non-crystalline GeSiAsSe (atomic ratio Ge:Si:As:Se = 25:13:16:46) / a learned potential / mass density (ρ) 4.101 g/cc / atom density 35.218 atoms/nm³ / average coordination number Z 2.914
Li2ZnSnTe4 [I-42m] / r2SCAN+rVV10 / calculated density 4.81 g/cc / formation energy ΔEcp relative to the most competing phases 17 meV atom⁻¹ / atomisation energy per atom 2.93 eV per atom
Cu4OI2 [Cmme] / r2SCAN+rVV10 / calculated density 5.92 g/cc / formation energy ΔEcp relative to the most competing phases 73 meV atom⁻¹ / atomisation energy per atom 3.45 eV per atom
ordered ZnSe0.5S0.5 [P-42c] / r2SCAN+rVV10 / calculated density 4.82 g/cc / formation energy ΔEcp relative to the most competing phases 8 meV atom⁻¹ / atomisation energy per atom 3.18 eV per atom
Zr2Ta2C3As [P63/mmc] / PBEsol / calculated density 10.25 g/cc / formation energy ΔEcp relative to the most competing phases 87 meV atom⁻¹ / density of states at the Fermi level 0.51 per eV per atom
Nd2Tb4O8(O2) [C2/m] / r2SCAN / calculated density 8.03 g/cc / formation energy ΔEcp relative to the most competing phases 55 meV atom⁻¹
non-crystalline Si26.3Ti7O66.7 / r2SCAN+rVV10 (remark: a learned potential made the glass) / mass density (ρ) 2.419 g/cc / Young modulus 60.822 GPa / ⟨CN_cation⟩ 4.080 / average bond distance 1.667 Å / formation energy -3.013 eV per atom
ScTi6C3O6 [P-31m] / r2SCAN / calculated density 4.41 g/cc / formation energy ΔEcp relative to the most competing phases 35 meV atom⁻¹ / atomisation energy per atom 6.96 eV per atom / density of states at the Fermi level 0.26 per eV per atom